DFT results

Compound, Symmetry, Theory, Remark, Result
Hf11Ti35VSi (hafnium titanium vanadium silicide), "Pm, no. 6", DFT-PBEsol, -, unit cell volume 847.7 Å³; number of atoms in the cell 48
Ge5Si, "P3m1, no. 156", DFT-PBE, -, unit cell volume (Z = 1) 139.7 Å³
Tl3AlBr6 (thallium aluminum bromide), "Cmc2_1, no. 36", r2SCAN+rVV10, -, unit cell volume 1464 Å³; number of atoms in the cell 40
BaRuFeS6 (barium ruthenium iron sulfide), "P-6m2, no. 187", rMS-RPBEl, -, unit cell volume (9 atoms) 210.9 Å³
BiAsO4, I41/a, DFT-r2SCAN, -, unit cell volume (Z = 4) 303.8 Å³
Bi3Ga7As2Sb2, "R3m, no. 160", DFT-r2SCAN, -, "unit cell volume (hexagonal axes, Z = 3) 1193 Å³"
AuBe intermetallic, "R-3m, no. 166", PBEsol+SOC, -, "unit cell volume (hexagonal axes, Z = 3) 78.68 Å³"
LuMgF5 (lutetium magnesium fluoride), "Pmma, no. 51", DFT-r2SCAN, -, unit cell volume (14 atoms) 193.1 Å³
FeMnLu3Sb3O14, "R-3m, no. 166", PET-OMat-S (machine-learned potential), not the ground state, unit cell volume (hexagonal axes) 815.1 Å³; number of formula units Z 3; volume per atom 12.35 Å³
NiCuAg, Cmcm, DFT-PBEsol, -, unit cell volume (Z = 4) 153.7 Å³; volume per atom 12.81 Å³
Ga2Al3As5 (gallium aluminum arsenide), "Cm, no. 8", DFT-r2SCAN, -, unit cell volume 456.5 Å³; number of atoms in the cell 20
PbAl2ZrO6, P4/mmm, DFT-PBEsol, -, unit cell volume (Z = 1) 101.9 Å³
Zn3CdSe3Te, "R3m, no. 160", DFT-r2SCAN, -, unit cell volume (hexagonal axes) 615.1 Å³; number of formula units Z 3; volume per atom 25.63 Å³
elpasolite-type AlNaRb2F6, -, DFT-PBE, -, unit cell volume 604.0 Å³; number of formula units Z 4
LaNbO4 (lanthanum niobate), "Cmmm, no. 65", SevenNet-l3i5 (machine-learned potential), -, unit cell volume (Z = 2) 182.5 Å³; volume per atom 15.21 Å³
Hg3Cd4O7HCl, "C2/m, no. 12", r2SCAN+rVV10, -, unit cell volume 972.2 Å³; number of formula units Z 4